## BaMgZnBi2 in P3m1, No. 156
r2SCAN meta-GGA results
unit cell volume: 163.2 Å³
number of atoms in the cell: 5
volume per atom: 32.65 Å³

## Cu2ZnAl2Se5 in Cm, No. 8
optPBE-vdW results
unit cell volume: 457.8 Å³
number of atoms in the cell: 20

## Rh3Cd in P63/mmc, No. 194
HSE06 hybrid DFT results
unit cell volume (Z = 2): 119.1 Å³

## TaAg3 in Pm-3m, No. 221
GGA-PBE results
unit cell volume (4 atoms): 72.18 Å³

## Sr in Im-3m
GGA-PBE results
unit cell volume (2 atoms): 107.6 Å³

## Mg2Zn3S5 in R3m, No. 160
MACE-MPA-0 (machine-learned potential) results
unit cell volume (hexagonal axes): 642.5 Å³
number of formula units Z: 3

## Sn5S2Se3 in I4/mmm, No. 139
PET-MAD-S 1.6 (machine-learned potential) results
unit cell volume: 527.2 Å³
number of formula units Z: 2
volume per atom: 26.36 Å³

## BaCaTiSnO6 in F-43m, No. 216
MS2 results
unit cell volume: 514.4 Å³
number of atoms in the cell: 40
volume per atom: 12.86 Å³